When the 121Sb Mössbauer spectrum of antimony(III) oxyfluoride (SbOF) in Pbca, no. 61 is calculated with r2SCAN+rVV10, the mean isomer shift δ with respect to InSb is -5.09 mm/s.

When LaMg2PtAu in I4mm is calculated with r2SCAN, the ε_1 at 633 nm is -9.9 and the ε_2 at 633 nm is 15.

We ran AM05 on Sn2GeC in P-4m2, no. 115 and found that its DOS near E_F (about ±0.4 eV) is 0.162 states/eV per atom.

When intermetallic RhPtZn4 in C2/m, no. 12 is calculated with r2SCAN, the ρλ along the worst axis is 18.2 ×10⁻¹⁶ Ω m².

We ran r2SCAN on YMgInS4 in Imma and found that its phonon contribution to the Helmholtz free energy (T = 50 K) is 37 meV/atom, its phonon contribution to the Helmholtz free energy (T = 100 K) is 34 meV/atom, its phonon contribution to the Helmholtz free energy (T = 200 K) is 18 meV/atom, its phonon contribution to the Helmholtz free energy (T = 600 K) is -131 meV/atom and its phonon contribution to the Helmholtz free energy (T = 1000 K) is -352 meV/atom.

When Mg3Au in P63cm is calculated with r2SCAN, the ε_1 at 633 nm is -15 and the ε_2 at 633 nm is 23.

When intermetallic Sc2MgAl5 in Amm2, no. 38 is calculated with r2SCAN, the ρλ along the worst axis is 20.3 ×10⁻¹⁶ Ω m².

We ran r2SCAN on Ir5In7 in I4mm and found that its ε_1 at 633 nm is -4.2 and its ε_2 at 633 nm is 18.

We ran r2SCAN+U on SmCrTeO6 in P-31c (remark: 4f levels left out) and found that its energy above the hull (EAH) is 0.0 meV/atom, its crystallographic density D_x is 6.17 g/cm³, its net magnetic moment excluding 4f moments is 0.00 μB per formula unit and its ΔH_f (incl. SOC) is -2.382 eV per atom.

We ran r2SCAN on intermetallic YTi6Sn4 in R-3m, no. 166 and found that its Y magnetic moment is -0.04 μ_B and its Ti magnetic moment is 0.87 μ_B.

We ran r2SCAN with HSE06 band edges on Sr vacancy in Ruddlesden-Popper Sr2SnO4 in I4/mmm and found that its E_ZPL (electron capture, initial charge -1) is 3.04 eV, its reorganisation energy λ for electron capture by a centre of charge -1 is 1.42 eV, its ⟨ħω⟩ (e⁻ capture, initial q = -1) is 42 meV, its configuration-coordinate crossing-point barrier for electron capture by the -1 charge state is 0.46 eV, its luminescence band maximum for radiative capture of an electron by the defect with charge -1 is 1.62 eV and its PL band width W(300 K) for electron capture by the -1 state is 0.70 eV.

We ran r2SCAN on the lutetium yttrium oxide LuY15O24 in C2, no. 5 (at 300 kelvin) and found that its 50% thermal conductivity accumulation frequency is 59 cm-1 and its 90% thermal conductivity accumulation frequency is 123 cm-1.

We ran r2SCAN+rVV10 on Cs2NaP7 in P21/c and found that its heat of formation is -0.52 eV per atom.

We ran r2SCAN on Fe2Si in P-62m and found that its abs. cross section per particle volume (small sphere in water, 400–700 nm) is 15 μm²/μm³ and its abs. cross section per particle volume (small sphere in water, 700–1350 nm) is 3.6 μm²/μm³.

We ran r2SCAN on the strontium gold phosphide Sr2Au3P in Fmmm, no. 69 and found that its perceptual lightness L* is 76, its CIE a* is 0.00, its CIE b* is 5 and its CIELAB chroma is 5.

When intermetallic ScCu3 in Pm-3n, no. 223 is calculated with r2SCAN, the shortest Cu–Cu distance is 2.40 Å and the nearest-neighbour Sc–Cu distance is 2.68 Å.